When NiCoRh$_4$O$_8$ (space group No. 216) is calculated with DFT-r2SCAN (remark: the magnetic order is undecided), the total magnetic moment is 1.00 μB per formula unit.
When Be$_4$Se$_3$S (space group No. 156) is calculated with DFT-HSE06, the total magnetic moment is 0.00 μB per formula unit.